At the r2SCAN level, Ti$_3$MoRh$_2$ (P4/mmm) shows a bulk resistivity times mean free path along the axis where the product is largest of 20.9 ×10⁻¹⁶ Ω m².
According to r2SCAN, YHfAl (P4/nmm) has a bulk resistivity times mean free path along the axis where the product is largest of 23.6 ×10⁻¹⁶ Ω m².
At the r2SCAN level, La$_5$Pd$_5$Cu$_2$ (C2/m) shows a bulk resistivity times mean free path along the axis where the product is largest of 33.5 ×10⁻¹⁶ Ω m².
According to r2SCAN, Ca$_2$PdZn$_4$Ga$_3$ (P$\bar{4}$m2) has a bulk resistivity times mean free path along the axis where the product is largest of 24.7 ×10⁻¹⁶ Ω m².
At the r2SCAN level, Ba$_2$RhIrN$_2$ (Pmmm) shows a bulk resistivity times mean free path along the axis where the product is largest of 133 ×10⁻¹⁶ Ω m².
At the r2SCAN level, V$_4$RuRh$_4$ (I4/mmm) shows a bulk resistivity times mean free path along the axis where the product is largest of 16.6 ×10⁻¹⁶ Ω m².
According to r2SCAN, CaCoGe$_2$ (Cmcm) has a bulk resistivity times mean free path along the axis where the product is largest of 22.8 ×10⁻¹⁶ Ω m².
According to r2SCAN, Mo$_4$Co$_3$ (P6/mmm) has a bulk resistivity times mean free path along the axis where the product is largest of 12.4 ×10⁻¹⁶ Ω m² and a current spin polarisation P of 4 %.
According to r2SCAN, Ba$_2$PdPt$_3$Ga$_4$ (P$\bar{4}$m2) has a bulk resistivity times mean free path along the axis where the product is largest of 48.3 ×10⁻¹⁶ Ω m².
According to r2SCAN, Pd3Bi (P63/mmc) has a bulk resistivity times mean free path along the axis where the product is largest of 17.1 ×10⁻¹⁶ Ω m².
At the r2SCAN+rVV10 level, UHfS$_4$ (Imma) shows a bulk resistivity times mean free path along the axis where the product is largest of 490 ×10⁻¹⁶ Ω m² and a current spin polarisation P of 100 %.
At the r2SCAN level, Ni$_8$Ge$_2$Sb (C2/m) shows a bulk resistivity times mean free path along the axis where the product is largest of 14.0 ×10⁻¹⁶ Ω m².
According to r2SCAN, Nb (P63/mmc) has a bulk resistivity times mean free path along the axis where the product is largest of 21.6 ×10⁻¹⁶ Ω m².
According to r2SCAN, Zr$_5$BSb$_3$ (P6$_3$/mcm) has a bulk resistivity times mean free path along the axis where the product is largest of 40.3 ×10⁻¹⁶ Ω m².
At the r2SCAN level, Hf2V3Ru (R-3m) shows a bulk resistivity times mean free path along the axis where the product is largest of 17.6 ×10⁻¹⁶ Ω m².
According to r2SCAN, La$_3$Rh$_6$Bi$_5$ (Pmmn) has a bulk resistivity times mean free path along the axis where the product is largest of 39.9 ×10⁻¹⁶ Ω m².
At the r2SCAN level, BaSr$_2$Au$_8$Sn$_3$ (C2/m) shows a bulk resistivity times mean free path along the axis where the product is largest of 28.4 ×10⁻¹⁶ Ω m².
According to r2SCAN, Ti$_4$Ga$_3$ (P6$_3$/m) has a bulk resistivity times mean free path along the axis where the product is largest of 38.2 ×10⁻¹⁶ Ω m².
According to r2SCAN, Ti$_{10}$Ga$_3$As$_3$ (P$\bar{6}$2m) has a bulk resistivity times mean free path along the axis where the product is largest of 32.6 ×10⁻¹⁶ Ω m².
According to r2SCAN+rVV10, Y$_4$BBr$_6$ (C2/c) has a bulk resistivity times mean free path along the axis where the product is largest of 299 ×10⁻¹⁶ Ω m² and a current spin polarisation P of -11 %.
At the r2SCAN level, Ag$_8$Ge (I4/mmm) shows a bulk resistivity times mean free path along the axis where the product is largest of 15.2 ×10⁻¹⁶ Ω m².
At the r2SCAN level, BaRhCuSb$_2$ (P4/nmm) shows a bulk resistivity times mean free path along the axis where the product is largest of 97.3 ×10⁻¹⁶ Ω m².
At the r2SCAN level, CoRh$_6$Pt$_2$ (C2/m) shows a bulk resistivity times mean free path along the axis where the product is largest of 7.99 ×10⁻¹⁶ Ω m² and a current spin polarisation P of -13 %.
According to r2SCAN, Ni$_2$CuSi$_4$ (R$\bar{3}$m) has a bulk resistivity times mean free path along the axis where the product is largest of 32.3 ×10⁻¹⁶ Ω m².
At the r2SCAN level, Zr2Fe3Ir (R-3m) shows a bulk resistivity times mean free path along the axis where the product is largest of 13.8 ×10⁻¹⁶ Ω m² and a current spin polarisation P of 10 %.
At the r2SCAN level, SrLaNi10 (Pmmm, #47) shows a bulk resistivity times mean free path along the axis where the product is largest of 16.1 ×10⁻¹⁶ Ω m² and a current spin polarisation P of 18 %.
According to r2SCAN, CrMn2AlC (P4/mmm) has a bulk resistivity times mean free path along the axis where the product is largest of 22.8 ×10⁻¹⁶ Ω m².
At the r2SCAN+rVV10 level, CaMgBi (I4/mmm) shows a bulk resistivity times mean free path along the axis where the product is largest of 68.6 ×10⁻¹⁶ Ω m².
At the r2SCAN level, Y$_5$MgRu$_4$ (P4/mmm) shows a bulk resistivity times mean free path along the axis where the product is largest of 12.9 ×10⁻¹⁶ Ω m².
At the r2SCAN level, MnSnSb (Fmmm) shows a bulk resistivity times mean free path along the axis where the product is largest of 17.6 ×10⁻¹⁶ Ω m².
At the r2SCAN level, ScMg$_2$Cu (I4/mmm) shows a bulk resistivity times mean free path along the axis where the product is largest of 11.5 ×10⁻¹⁶ Ω m².
According to r2SCAN, LaSc$_2$Ga$_3$ (P4/mmm) has a bulk resistivity times mean free path along the axis where the product is largest of 63.5 ×10⁻¹⁶ Ω m².